At the r2SCAN+rVV10 level, monoclinic C16H18BrNO4 (space group P21, no. 4) shows an atomic volume of 9.7 A^3/atom.
At the DFT (r2SCAN) level, tetragonal Ga5RhHf (space group P4/mmm, no. 123) shows a mean Hf Bader volume of 14.7 Å³, a mean Rh Bader volume of 18.8 Å³ and a mean Ga Bader volume of 16.6 Å³.
According to DFT (r2SCAN), Bi in place of Ge or Si at the interface of SiO2 on Si0.5Ge0.5(001) (1.62×10¹⁴ per cm²) (remark: an idealized interface; this method failed its lab check) has an energy of segregation to the interface from within Si0.5Ge0.5 of -0.02 eV.
At the HSE06+D3(BJ) level, orthorhombic CI3F (space group Pnma, no. 62) (P = 3 GPa) shows a computed band gap of 2.60 eV.
At the DFT (r2SCAN) level, orthorhombic SnZnCuO4 (space group Imma, no. 74) shows a mean on-site interatomic force constant (IFC) for Cu of 205 N/m, a mean on-site interatomic force constant (IFC) for Zn of 143 N/m, a mean on-site interatomic force constant (IFC) for Sn of 433 N/m and a mean on-site interatomic force constant (IFC) for O of 208 N/m.
At the DFT (r2SCAN) level, orthorhombic FeCrHf (space group Imma, no. 74) shows a real permittivity ε′ at 633 nm of 1.0 and a dielectric loss factor ε″ at 633 nm wavelength of 31.
At the r2SCAN with HSE06 band edges level, O_F in triclinic TaZnO3F (space group P-1, no. 2) (remark: further charges may be stable) shows a transition level ε(0/-1) measured from the VBM of 1.63 eV and a transition level ε(0/-1) measured down from the CBM of 4.35 eV.
At the r2SCAN + spin-orbit coupling level, MnCo3Zn (space group Cmcm) shows a magnetic anisotropy energy (MAE) of 0.014 meV per magnetic atom, a magnetic anisotropy field HK of 0.24 T, a magnetic hardness parameter κ of 0.27, a theoretical limit of the magnetic energy product (BH)_max of 258 kJ/m³ and a spin magnetisation of 1.61 T.
According to a dielectric-dependent hybrid + spin-orbit coupling, lead metagermanate/LaSc0.5Al0.5O3, strained to PbGeO3 (001) (remark: this method failed a lab check: barrier for electrons) has a conduction band offset of LaSc0.5Al0.5O3 with respect to PbGeO3 of 4.058 eV.
At the DFT (r2SCAN) level, Hf6BP2 (space group P-62m) shows a Fermi-level DOS including spin-orbit effects of 0.23 per eV per atom and an atomization energy per atom with SOC of 6.36 eV atom⁻¹.
According to EV93, monoclinic Ta2Ru2C3 (space group C2/m, no. 12) has a computed band gap of 0.00 eV.
At the DFT (r2SCAN) level, cubic perovskite SrTaO3 (space group Pm-3m) (+4.5% biaxial strain in the (110) plane) shows a density of states within about 0.2 eV of the Fermi energy of 0.246 states/eV per atom, an E(ε) − E(0) of 46.07 meV atom⁻¹ and a mean in-plane stress (negative in compression) of 12.16 GPa.
At the DFT (r2SCAN) level, cubic Al4CaSr (space group F-43m, no. 216) shows a density ρ of 2.92 g/cc, an energy relative to competing phases of 18 meV atom⁻¹, a cohesive energy per atom of 3.35 eV atom⁻¹ and an electronic density of states at the Fermi level N(EF) of 0.44 per eV per atom.
At the r2SCAN+rVV10 shifted to the HSE06 gap level, orthorhombic BiAu2Na4Sb (space group Amm2, no. 38) shows a n(0) of 3.98, a high-frequency dielectric constant ε∞ of 15.9, a real refractive index (589 nm) of 3.59, a long-wavelength refractive-index anisotropy of 1.815, an optical birefringence at 589 nm of 1.676 and a photon energy hν at the 1 per micron onset of direct absorption of 0.95 eV.
According to r2SCAN+D3(BJ)-ATM, a freestanding sheet of rhombohedral HfLi2Cl6 (space group R-3, no. 148) (1 ML) has a cleavage energy of 0.16 J m-2.
At the r2SCAN+rVV10 level, trigonal IrBa6P (space group P-31m, no. 162) shows a m(Ir) of 0.04 Bohr magnetons.
At the r2SCAN+rVV10 level, cubic BeCd3Se4 (space group P-43m, no. 215) shows a phonon cut-off frequency ν_max of 446 cm⁻¹, a highest long-wavelength LO phonon frequency ωLO of 446 cm⁻¹, a first moment of the normalized phonon density of states of 166 cm⁻¹, a TD derived from the average phonon frequency of 318 K, a widest gap in the phonon density of states of 199 cm⁻¹ and a zero-point vibrational energy (ZPVE) of 30.8 meV atom⁻¹.
According to r2SCAN+U, hexagonal V3Ca2O8 (space group P63, no. 173) has an energy separation to the next valence band of the same spin of 0.00 eV.
At the DFT (r2SCAN) level, tetragonal Pd9MnNb2 (space group P4/mmm, no. 123) shows a density of states within about 0.4 eV of the Fermi energy of 0.544 states/eV per atom, an electron spin polarization in an energy window around EF of 12.42 %, a G_VRH of 86.65 GPa, an E_Hill of 226.0 GPa, an elastic stiffness constant C11 of 279.9 GPa and an elastic stiffness constant C12 of 152.7 GPa.
At the hybrid DFT (HSE06) level, rhombohedral SnCd2Pb2S5 (space group R-3m, no. 166) shows a computed electronic gap between occupied and empty levels of 0.893 eV.
At the HSE06 + spin-orbit coupling level, BaLaAgTeS2 (space group Cmcm) shows an intrinsic σ/τ at 900 K of 9.4e-05 ×10¹⁸ per Ω m s.
According to r2SCAN+rVV10, orthorhombic NOF (space group P212121, no. 19) has a formation enthalpy of -0.51 eV atom⁻¹.
According to MACE-MPA-0 (machine-learned potential), tetragonal TiCo2Mo (space group I4/mmm, no. 139) has a G_VRH of 59.19 GPa, an E_Hill of 161.0 GPa, an elastic stiffness constant C11 of 232.6 GPa, an elastic stiffness constant C12 of 180.3 GPa, an elastic stiffness constant C13 of 147.4 GPa and an elastic stiffness constant C33 of 313.8 GPa.
According to DFT (r2SCAN), orthorhombic Nb2N (space group Pnnm, no. 58) has a lightness (L*) of 77, a CIE a* of -1, a b* coordinate in CIELAB colour space of 2 and a CIELAB chroma C* of 2.
According to r2SCAN+rVV10, a-IZO (Zn:In = 76:24) (remark: a learned potential made the glass; this method failed its lab check; its conductivities tend to be low) has an AF thermal conductivity at 600 K of 0.881 W/m-K.
According to r2SCAN with HSE06 band edges, C_N in orthorhombic AlIn2N3 (space group Cmc21, no. 36) (Wyck. 8b, frac. coords. 0.15 0.18 0.6) has an emission FWHM at 300 K for hole capture in charge state -1 of 0.36 eV.
According to DFT (r2SCAN), cubic Zn20Ir2Ce (space group Fd-3m, no. 227) has a formation enthalpy of -0.24 eV atom⁻¹.
According to HSEsol, a (010) slab of monoclinic BiAuCaSe3 (space group P21/m, no. 11) (8.1 Å thick layer) has a computed direct gap Eg,dir of 1.790 eV.
According to DFT (PBEsol), tetragonal AgK2SbO4 (space group I-4, no. 82) (biaxial ε∥ = +1%, (001) plane) has a frequency of the lowest Γ-point optical mode (negative values denote imaginary frequencies) of -40.78 cm⁻¹.
According to DFT (r2SCAN), Lu3NiRh2 (space group P4/mmm) has a width of the energy range where the principal components of Re ε differ in sign of 0.00 eV and a mean imaginary dielectric constant ε₂ due to interband transitions at wavelengths of 800 to 2500 nm of 33.
According to DFT (r2SCAN), Ga5Sn (space group Cmmm) has an unscreened plasma frequency of 10.70 eV, a root-mean-square Fermi velocity of 15.5 ×10⁵ m/s, a product of resistivity and mean free path of 6.95 ×10⁻¹⁶ Ω m², a lowest free-carrier plasma energy of 10.45 eV, a maximum Drude plasma frequency of 10.90 eV and a product of bulk resistivity and mean free path (ρ0λ) along the optimal axis of 6.66 ×10⁻¹⁶ Ω m².
According to r2SCAN with HSE06 band edges, Va_Zn in brannerite-type V2ZnO6 has a number of unpaired electrons (q = +4) of 0.00, a number of unpaired electrons (q = +3) of 1, a number of unpaired electrons (q = +2) of 2 and a number of unpaired electrons (q = -2) of 0.00.